DFT results

Formula	Space group	System	Theory	Remark	Result
ordered In0.25Al0.75Te	P6_3mc	hole carriers	r2SCAN + SOC	The undoped crystal's own electrons and holes change the coefficient by 10 μV/K or more up to 10¹⁸ per cm³ at 900 K, and the second set's often at heavier doping and lower temperature too. Those values hang on the gap, and on giving electrons and holes the same relaxation time. r2SCAN usually makes a gap too narrow. HSE06 gives these bands a gap of 1.27 eV	Seebeck coefficient at 300 K (doping 1e+18 per cm³) 429 μV/K; Seebeck coefficient at 300 K (doping 1e+19 per cm³) 233 μV/K
ordered Ga0.8Al0.2As	I-4m2	-	r2SCAN	-	density 4.96 g/cm³; energy above competing phases 1 meV/atom; cohesive energy 3.42 eV/atom
C24H26Cl2CoN4O16	P-1	-	r2SCAN+rVV10 shifted to the HSE06 gap	-	refractive index at 589 nm (at 43° from c) 1.71; refractive index at 589 nm (at 35° from a) 1.87; refractive index at 589 nm (at 33° from b) 1.99
Sb2S3(100) (Pnma)/La2Hf2O7(110) (Fd-3m)	-	-	r2SCAN+rVV10	-	work of separation 0.63 J/m²; shortest distance across 2.17 Å; interface dipole 1.00 eV